| Crystal | Theory | Remark | Result |
|---|---|---|---|
| In6WO12(0001) on top of Mg3Sb2(0001) | r2SCAN+rVV10 | - | work of separation W_sep 1.21 J/m^2; minimum atom–atom distance between film and substrate 1.99 angstrom; interfacial dipole shift 0.956 eV |
| hexagonal La(0001) on top of Mg2PN3(100) | r2SCAN+rVV10 | this method failed a lab check: work of separation | work of separation W_sep 1.59 J/m^2 |
| I41/amd WB(001) on Pm-3m ScPt3(100) | r2SCAN+rVV10 | - | work of separation W_sep 4.24 J/m^2; minimum atom–atom distance between film and substrate 2.10 angstrom; contact potential across the interface -0.607 eV |
| BeTe(110) on top of MgO(100), fit 2 | r2SCAN+rVV10 | - | work of separation W_sep 0.243 J/m^2; minimum atom–atom distance between film and substrate 3.41 angstrom; interfacial dipole shift 0.195 eV |